Task: estimate the r2SCAN, harmonic result for orthorhombic BaCu<sub>2</sub>Se<sub>2</sub>.
Answer: lattice vibrational entropy (r2SCAN, T = 298 K) 211.5 J/(mol K), highest optical phonon frequency at the Gamma point calculated with r2SCAN without LO/TO splitting 196 1/cm, max. imag. phonon freq. (r2SCAN, listed as negative, 0 if none) 0 1/cm, lowest zone-centre optical mode frequency calculated with r2SCAN (negative if imaginary) 47 1/cm, mean phonon wavenumber at the r²SCAN level 114 1/cm and phonon zero-point energy computed with the r2SCAN functional 21.3 meV/atom

Task: estimate the r2SCAN, harmonic result for Ti5Si4 in Pnma.
Answer: lattice vibrational entropy (r2SCAN, T = 298 K) 189.9 J/(mol K), highest optical phonon frequency at the Gamma point calculated with r2SCAN without LO/TO splitting 497 1/cm, max. imag. phonon freq. (r2SCAN, listed as negative, 0 if none) 0 1/cm, lowest zone-centre optical mode frequency calculated with r2SCAN (negative if imaginary) 98 1/cm, mean phonon wavenumber at the r²SCAN level 280 1/cm and phonon zero-point energy computed with the r2SCAN functional 52.1 meV/atom

Task: estimate the r2SCAN, harmonic result for nacaphite (Na<sub>2</sub>Ca(PO<sub>4</sub>)F).
Answer: lattice vibrational entropy (r2SCAN, T = 298 K) 181.8 J/(mol K), highest optical phonon frequency at the Gamma point calculated with r2SCAN without LO/TO splitting 1128 1/cm, max. imag. phonon freq. (r2SCAN, listed as negative, 0 if none) 0 1/cm, lowest zone-centre optical mode frequency calculated with r2SCAN (negative if imaginary) 52 1/cm, mean phonon wavenumber at the r²SCAN level 386 1/cm and phonon zero-point energy computed with the r2SCAN functional 71.8 meV/atom

Q: What does r2SCAN, harmonic give for Mn<sub>3</sub>Co<sub>3</sub>Ga<sub>2</sub> in Pmmm, #47?
A: The lattice vibrational entropy (r2SCAN, T = 298 K) is 234.4 J/(mol K), the highest optical phonon frequency at the Gamma point calculated with r2SCAN without LO/TO splitting is 282 1/cm, the max. imag. phonon freq. (r2SCAN, listed as negative, 0 if none) is 0 1/cm, the lowest zone-centre optical mode frequency calculated with r2SCAN (negative if imaginary) is 126 1/cm, the mean phonon wavenumber at the r²SCAN level is 191 1/cm and the phonon zero-point energy computed with the r2SCAN functional is 35.5 meV/atom.

Task: estimate the r2SCAN, harmonic result for gamma-Nb4N3 in I4/mmm.
Answer: lattice vibrational entropy (r2SCAN, T = 298 K) 150.5 J/(mol K), highest optical phonon frequency at the Gamma point calculated with r2SCAN without LO/TO splitting 606 1/cm, max. imag. phonon freq. (r2SCAN, listed as negative, 0 if none) 0 1/cm, lowest zone-centre optical mode frequency calculated with r2SCAN (negative if imaginary) 73 1/cm, mean phonon wavenumber at the r²SCAN level 325 1/cm and phonon zero-point energy computed with the r2SCAN functional 60.4 meV/atom

Q: What does r2SCAN, harmonic give for MnCo<sub>2</sub>Ga<sub>3</sub> in P4/mmm, #123?
A: The lattice vibrational entropy (r2SCAN, T = 298 K) is 181.8 J/(mol K), the highest optical phonon frequency at the Gamma point calculated with r2SCAN without LO/TO splitting is 249 1/cm, the max. imag. phonon freq. (r2SCAN, listed as negative, 0 if none) is 0 1/cm, the lowest zone-centre optical mode frequency calculated with r2SCAN (negative if imaginary) is 109 1/cm, the mean phonon wavenumber at the r²SCAN level is 183 1/cm and the phonon zero-point energy computed with the r2SCAN functional is 34.0 meV/atom.

Task: estimate the r2SCAN, harmonic result for AlB2-type scandium diboride (ScB2) in P6/mmm, #191.
Answer: lattice vibrational entropy (r2SCAN, T = 298 K) 33.3 J/(mol K), highest optical phonon frequency at the Gamma point calculated with r2SCAN without LO/TO splitting 760 1/cm, max. imag. phonon freq. (r2SCAN, listed as negative, 0 if none) 0 1/cm, lowest zone-centre optical mode frequency calculated with r2SCAN (negative if imaginary) 419 1/cm, mean phonon wavenumber at the r²SCAN level 488 1/cm and phonon zero-point energy computed with the r2SCAN functional 90.8 meV/atom

Task: estimate the r2SCAN, harmonic result for Ni<sub>3</sub>Ge<sub>4</sub> in C2/m, #12.
Answer: lattice vibrational entropy (r2SCAN, T = 298 K) 223.3 J/(mol K), highest optical phonon frequency at the Gamma point calculated with r2SCAN without LO/TO splitting 299 1/cm, max. imag. phonon freq. (r2SCAN, listed as negative, 0 if none) 0 1/cm, lowest zone-centre optical mode frequency calculated with r2SCAN (negative if imaginary) 105 1/cm, mean phonon wavenumber at the r²SCAN level 175 1/cm and phonon zero-point energy computed with the r2SCAN functional 32.5 meV/atom

Q: What does r2SCAN, harmonic give for RbSn3 in P63/mmc?
A: The lattice vibrational entropy (r2SCAN, T = 298 K) is 216.4 J/(mol K), the highest optical phonon frequency at the Gamma point calculated with r2SCAN without LO/TO splitting is 156 1/cm, the max. imag. phonon freq. (r2SCAN, listed as negative, 0 if none) is 0 1/cm, the lowest zone-centre optical mode frequency calculated with r2SCAN (negative if imaginary) is 16 1/cm, the mean phonon wavenumber at the r²SCAN level is 74 1/cm and the phonon zero-point energy computed with the r2SCAN functional is 13.7 meV/atom.

Task: estimate the r2SCAN, harmonic result for Co<sub>3</sub>Mn<sub>10</sub>N<sub>13</sub> in R3m, #160.
Answer: lattice vibrational entropy (r2SCAN, T = 298 K) 497 J/(mol K), highest optical phonon frequency at the Gamma point calculated with r2SCAN without LO/TO splitting 653 1/cm, max. imag. phonon freq. (r2SCAN, listed as negative, 0 if none) 0 1/cm, lowest zone-centre optical mode frequency calculated with r2SCAN (negative if imaginary) 36 1/cm, mean phonon wavenumber at the r²SCAN level 330 1/cm and phonon zero-point energy computed with the r2SCAN functional 61.4 meV/atom

Task: estimate the r2SCAN, harmonic result for Ti<sub>2</sub>TlC in P6<sub>3</sub>/mmc, #194.
Answer: lattice vibrational entropy (r2SCAN, T = 298 K) 98.0 J/(mol K), highest optical phonon frequency at the Gamma point calculated with r2SCAN without LO/TO splitting 624 1/cm, max. imag. phonon freq. (r2SCAN, listed as negative, 0 if none) 0 1/cm, lowest zone-centre optical mode frequency calculated with r2SCAN (negative if imaginary) 46 1/cm, mean phonon wavenumber at the r²SCAN level 300 1/cm and phonon zero-point energy computed with the r2SCAN functional 55.7 meV/atom

Q: What does r2SCAN, harmonic give for TiSn<sub>9</sub>O<sub>20</sub> in C2/m, #12?
A: The lattice vibrational entropy (r2SCAN, T = 298 K) is 525 J/(mol K), the highest optical phonon frequency at the Gamma point calculated with r2SCAN without LO/TO splitting is 769 1/cm, the max. imag. phonon freq. (r2SCAN, listed as negative, 0 if none) is 0 1/cm, the lowest zone-centre optical mode frequency calculated with r2SCAN (negative if imaginary) is 94 1/cm, the mean phonon wavenumber at the r²SCAN level is 385 1/cm and the phonon zero-point energy computed with the r2SCAN functional is 71.5 meV/atom.

Task: estimate the r2SCAN, harmonic result for ScCo in Pm-3m.
Answer: lattice vibrational entropy (r2SCAN, T = 298 K) 57.6 J/(mol K), highest optical phonon frequency at the Gamma point calculated with r2SCAN without LO/TO splitting 229 1/cm, max. imag. phonon freq. (r2SCAN, listed as negative, 0 if none) 0 1/cm, lowest zone-centre optical mode frequency calculated with r2SCAN (negative if imaginary) 221 1/cm, mean phonon wavenumber at the r²SCAN level 193 1/cm and phonon zero-point energy computed with the r2SCAN functional 35.9 meV/atom

Q: What does r2SCAN, harmonic give for CaCoC in P2<sub>1</sub>/c, #14?
A: The lattice vibrational entropy (r2SCAN, T = 298 K) is 65.7 J/(mol K), the highest optical phonon frequency at the Gamma point calculated with r2SCAN without LO/TO splitting is 842 1/cm, the max. imag. phonon freq. (r2SCAN, listed as negative, 0 if none) is 0 1/cm, the lowest zone-centre optical mode frequency calculated with r2SCAN (negative if imaginary) is 79 1/cm, the mean phonon wavenumber at the r²SCAN level is 319 1/cm and the phonon zero-point energy computed with the r2SCAN functional is 59.4 meV/atom.

Q: What does r2SCAN, harmonic give for Sc4AlN3 in P63/mmc?
A: The lattice vibrational entropy (r2SCAN, T = 298 K) is 143.2 J/(mol K), the highest optical phonon frequency at the Gamma point calculated with r2SCAN without LO/TO splitting is 602 1/cm, the max. imag. phonon freq. (r2SCAN, listed as negative, 0 if none) is 0 1/cm, the lowest zone-centre optical mode frequency calculated with r2SCAN (negative if imaginary) is 56 1/cm, the mean phonon wavenumber at the r²SCAN level is 339 1/cm and the phonon zero-point energy computed with the r2SCAN functional is 63.1 meV/atom.

Task: estimate the r2SCAN, harmonic result for MnCo<sub>3</sub>Ge<sub>2</sub> in P-3m1, #164.
Answer: lattice vibrational entropy (r2SCAN, T = 298 K) 170.4 J/(mol K), highest optical phonon frequency at the Gamma point calculated with r2SCAN without LO/TO splitting 284 1/cm, max. imag. phonon freq. (r2SCAN, listed as negative, 0 if none) 0 1/cm, lowest zone-centre optical mode frequency calculated with r2SCAN (negative if imaginary) 88 1/cm, mean phonon wavenumber at the r²SCAN level 199 1/cm and phonon zero-point energy computed with the r2SCAN functional 37.0 meV/atom